Computed values

Task: estimate the r2SCAN+rVV10 with HSE06 band edges result for the selenium self-interstitial in SiSe₂ [P2₁/c].
Answer: zero phonon line (hole capture at charge -1) 2.69 eV, relaxation energy (hole capture at charge -1) 1.03 eV, mean phonon energy (hole capture at charge -1) 26 meV, lower bound on the Huang Rhys factor (hole capture at charge -1) 39.6, classical barrier to nonradiative capture (hole capture at charge -1) 0.67 eV and emission peak if radiative (hole capture at charge -1) 1.66 eV

Task: estimate the r2SCAN+rVV10 result for C₆H₆N₂O₃ [P1̄].
Answer: electron mass (at 9° from the normal to the ab plane) 2.3 m_e, electron mass (at 9° from [110]) 5.2 m_e and electron mass (along [1−10]) 22 m_e

Task: estimate the DFT-r2SCAN result for BaMgRuIn₂ [P4/mmm].
Answer: electrons per atom (filled shells, Ba 5p) 5.9, band centre from the Fermi level (filled shells, Ba 5p) -14.40 eV, electrons per atom (filled shells, Ru 4d) 7.8, band centre from the Fermi level (filled shells, Ru 4d) -2.05 eV, electrons per atom (filled shells, In 5s) 1.4 and band centre from the Fermi level (filled shells, In 5s) -5.50 eV

Q: What does r2SCAN+rVV10 with HSE06 band edges give for cubic NaCl(110) contacted by tetragonal TaTe₄(100) (remark: this method failed a lab check: a barrier's change between two metals on one substrate)?
A: The electron barrier is 3.60 eV and the hole barrier is 3.08 eV.

Task: estimate the DFT-r2SCAN result for CoPdP [P4/nmm].
Answer: states at the Fermi level 0.23 per eV per atom

Q: What does DFT-r2SCAN give for the UPt₄Au(100) surface [F4̄3m] (top layer a half-occupied layer of Au, then 2 Pt)?
A: The outer atoms move out from slab middle (Au) is -0.26 Å.

Q: What does DFT-r2SCAN give for Ni4Au2Ge7 [C2/m]?
A: The interband ε2 (0.5 eV) is 71, the interband ε2 (0.75 eV) is 55, the interband ε2 (1 eV) is 44, the interband ε2 (1.25 eV) is 36, the interband ε2 (1.5 eV) is 33 and the interband ε2 (2 eV) is 27.

Task: estimate the DFT-r2SCAN result for Y₃CuN [Cmcm].
Answer: elastic constant (C44) 22.4 GPa, elastic constant (C55) 54.6 GPa and elastic constant (C66) 31.8 GPa

Task: estimate the HSE12s result for Ag₂HgGeS₃Se [Cm].
Answer: lowest optical phonon at the zone centre (negative if imaginary) 29.15 cm⁻¹

Q: What does DFT-PBEsol give for Ag₂CoSiO₄ [I4̄2m]?
A: The volume is 12.6 Å³/atom.

Q: What does r2SCAN+rVV10 give for Mg2TlSn2As5 [P1]?
A: The shear modulus is 23 GPa and the Young's modulus is 61 GPa.

Q: What does r2SCAN+rVV10 shifted to the HSE06 gap give for Bi₆MnTe₁₀ [R3̄m]?
A: The calculated onset above band gap is 0.25 eV, the onset of direct absorption at 10 per μm is 1.41 eV, the direct absorption at 589 nm is 76 per μm and the efficiency of an ideal solar cell 0.5 μm thick by direct absorption is 24.9 %.

Task: estimate the vdW-DF2 result for B₄NP₂As [Pmm2].
Answer: hole mass (harmonic mean over directions) 0.336 m_e

Task: estimate the DFT-r2SCAN result for KNd₂NbO₆ [C2/m].
Answer: electron Frohlich coupling 3.72, electron polaron binding 245 meV, electron polaron mass 4.5 m_e, hole Frohlich coupling 4.25, hole polaron binding 280 meV and mean longitudinal polar phonon 63 meV

Task: estimate the DFT-r2SCAN result for CaSc₂PdPt [Cmcm].
Answer: lowest optical phonon at the zone centre (negative if imaginary) 60.62 cm⁻¹

Q: What does DFT-r2SCAN give for Sc₃Zr₂TaN₆ [C2/m]?
A: The states at the Fermi level is 0.27 per eV per atom.

Task: estimate the r2SCAN+D3(BJ)-ATM result for a sheet of AgBrCl.
Answer: density of states within about 0.4 eV of the Fermi level 0.773 states/eV per atom

Task: estimate the r2SCAN+rVV10 result for orthorhombic CrSBr(001) on cubic BaSnO₃(110).
Answer: work of separation 0.280 J/m², shortest distance across 3.07 Å and interface dipole -0.0586 eV

Q: What does DFT-r2SCAN give for SrLa5F17 [P1]?
A: The nearest neighbours (La–F) is 2.37 Å and the nearest neighbours (Sr–F) is 2.49 Å.

Q: What does DFT-PBEsol give for Ca₂PtSe [P4/mmm]?
A: The elastic constant C33 is 122.2 GPa, the elastic constant C44 is 18.39 GPa, the Poisson's ratio (Hill average) is 0.284, the longitudinal speed of sound in a polycrystal is 3.930 km/s, the transverse speed of sound in a polycrystal is 2.159 km/s and the elastic Debye temperature is 246.2 K.

Task: estimate the DFT-r2SCAN result for Ca₂LaTaN₄ [Pmn2₁] (remark: signs depend on the cell's orientation).
Answer: piezoelectric stress coefficient (e15) -0.21 C/m², piezoelectric stress coefficient (e24) -0.21 C/m², piezoelectric stress coefficient (e31) -0.59 C/m², piezoelectric stress coefficient (e32) -0.58 C/m² and piezoelectric stress coefficient (e33) 1.89 C/m²

Task: estimate the DFT-r2SCAN result for Na₂Au₂PuSe₄ [C2/m].
Answer: sizes of spin moments (with spin-orbit coupling, Pu) 4.37 μB

Task: estimate the DFT-r2SCAN result for NiInTiSe₃ [P2₁/m].
Answer: log moment slope with log volume 5.86 and hydrostatic bulk modulus 34.1 GPa

Q: What does DFT-r2SCAN give for a fluorine dopant on a hydrogen site (site 1 of 3) in FrRb₄H₅ [Immm] (1/15 substitution)?
A: The substitution energy is -5.18 eV.